r²SCAN run on YCoH4 in Cmcm finished: distance to the convex hull = 0.0 meV/atom, energy of cohesion = 3.56 eV atom⁻¹, calculated density = 5.11 g cm⁻³
r²SCAN run on Zr3TiZn8 in R3m, (0001) surface, ending in Zr over Zn finished: E_vac − EF = 3.55 eV
r²SCAN run on Au4Al3Sn in Pmm2 finished: partial DOS of Au 5d states at EF per eV and Au atom = 0.066, partial DOS of Al 3p states at EF per eV and Al atom = 0.27, partial DOS of Sn 5s states at EF per eV and Sn atom = 0.078, partial DOS of Sn 5p states at EF per eV and Sn atom = 0.32
r²SCAN run on tetragonal Sc4Cu3Ag in #123 finished: number of 3d electrons per scandium atom in filled states = 1.9, occupied Sc 3d band center relative to the Fermi level = -1.84 eV, number of 3d electrons per copper atom in filled states = 9.7, occupied Cu 3d band center relative to the Fermi level = -3.36 eV, number of 4d electrons per silver atom in filled states = 9.7, occupied Ag 4d band center relative to the Fermi level = -5.38 eV
r²SCAN + SOC run on orthorhombic CaFe2B6 in #71 finished: magnetic anisotropy energy density = 0.42 MJ/m³, magnetic anisotropy ΔE = 0.10 meV per magnetic atom
r²SCAN run on tetragonal Ti2TaMn3 in #123 finished: magnetic moment per atom = 0.31 Bohr magnetons per atom
r²SCAN run on tetragonal Hf3Ru2Au in #123 finished: Drude plasma frequency = 4.18 eV, rms Fermi velocity ⟨v_F²⟩^(1/2) = 5.36 ×10⁵ m/s, figure of merit ρ0λ = 15.9 ×10⁻¹⁶ Ω m², smallest principal plasma frequency = 3.39 eV, maximum plasma frequency = 4.53 eV, figure of merit ρλ along the optimal transport axis = 14.1 ×10⁻¹⁶ Ω m²
GGA-PBEsol run on Y2ScMg in P4mm finished: lowest ω_opt(Γ) (< 0 if imaginary) = 101.9 cm^-1
LDA run on orthorhombic VFe2 in #71 (remark: doubtful) finished: density of states N(E) averaged over approximately EF ± 0.2 eV = 0.726 states/eV per atom, Fermi velocity averaged over the Fermi surface = 3.350 10⁵ m/s, spin polarization near the Fermi level = 9.07 %, largest local magnetic moment (spin contribution) = 1.991 μB
r²SCAN run on trigonal LiTbCu2P2 in #164 finished: electron-phonon interaction constant λel-ph = 0.12, share of the total EPC constant due to the three lowest-frequency phonon branches = 27 %, superconducting critical temperature Tc in the absence of 4f moments = 0.00 K, anisotropic superconducting Tc neglecting 4f magnetic moments = 0.00 K, γ (with electron-phonon mass enhancement) = 0.87 mJ/(K² mol of formula units), total DOS at the Fermi level (both spins) = 0.05 per eV per atom
r²SCAN+D3(BJ) run on monoclinic MgThI4Br2 in #12 finished: computed Eg = 3.25 eV
HSE06 + SOC run on tetragonal SrAgTeF in #129, holes finished: thermoelectric power (TEP) at 900 K with doping of 1e+18 per cubic centimetre = 635 μV K⁻¹, thermoelectric power (TEP) at 900 K with doping of 1e+19 per cubic centimetre = 437 μV K⁻¹, thermoelectric power (TEP) at 900 K with doping of 1e+20 per cubic centimetre = 249 μV K⁻¹, thermoelectric power (TEP) at 900 K with doping of 1e+21 per cubic centimetre = 112 μV K⁻¹
PET-OMat-S (machine-learned potential) run on tetragonal HfScInAl in #139 finished: lowest ω_opt(Γ) (< 0 if imaginary) = 90.51 cm^-1
r²SCAN run on BaGa4O7 in P63/m finished: root mean square atomic displacement (Ba, ∥ c, 298 K) = 0.073 Å, u_rms,⊥c(Ba, 298 K) = 0.088 Å, root mean square atomic displacement (Ga, ∥ c, 298 K) = 0.064 Å, u_rms,⊥c(Ga, 298 K) = 0.062 Å, root mean square atomic displacement (O, ∥ c, 298 K) = 0.078 Å, u_rms,⊥c(O, 298 K) = 0.079 Å
r²SCAN run on hexagonal Dy3CoAlS7 in #173 (remark: 4f levels left out) finished: distance to the convex hull = 27 meV/atom, calculated density = 5.44 g cm⁻³, net moment of the non-4f electrons = 0.00 μB per formula unit
r²SCAN+rVV10 shifted to the HSE06 gap run on rhombohedral AgBiP2Se6 in #148 finished: n∞ = 3.07, ε∞ = 9.42, n at 589 nm = 3.69, static electronic birefringence = 0.399, 589 nm birefringence = 0.569, photon energy at which the direct absorption coefficient reaches 1 μm⁻¹ = 2.23 eV